{"formula": "Li3WN3", "sg": "R3m", "xc": "r²SCAN", "volume of the unit cell (hexagonal axes, Z = 3) [Å³]": 210.8}
{"formula": "CoNb2O6", "sg": "P42/mnm", "xc": "r²SCAN+rVV10", "conventional cell volume (18 atoms) [Å³]": 203.4}
{"formula": "MgHgZn3S5", "sg": "R3m", "xc": "LDA", "conventional cell volume (hexagonal axes) [Å³]": 615.6, "number of formula units Z": 3}
{"formula": "2H-WTe2", "xc": "r²SCAN+rVV10", "unit-cell volume (Z = 2) [Å³]": 155.0, "volume per atom [Å³]": 25.84}
{"formula": "Na2PbBr4", "sg": "Cmmm", "xc": "r²SCAN", "unit cell volume [Å³]": 442.3, "number of atoms in the cell": 14}
{"formula": "U3Fe2C5", "sg": "I4/mmm", "xc": "r²SCAN", "unit-cell volume (20 atoms) [Å³]": 248.8}
{"formula": "Nb3MoAl2C2", "sg": "P3m1", "xc": "GGA-PBEsol", "volume of the unit cell (Z = 1) [Å³]": 112.0, "volume per atom [Å³]": 14.00}
{"formula": "Y2AlN3", "sg": "Immm", "xc": "r²SCAN+D3(BJ)", "unit cell volume [Å³]": 151.2, "number of atoms in the cell": 12}